First-principles data

With r2SCAN+rVV10, we obtain for VBSeS3 [P-1] (remark: the magnetic order is undecided) a magnetic moment of 0.24 μB per atom.
Calculations on Mn2Fe3Sb4 [C2/m] with r²SCAN yield a magnetic moment of 0.00 μB per atom.